AgPbAlAs2 (space group Pmmm) by PBE+D3(BJ) -> conventional cell volume 135.3 Å³, number of formula units Z 1
triclinic PrBi7Zr6O24 (space group P1, no. 1) by DFT-r2SCAN -> cell volume V (38 atoms) 563.2 Å³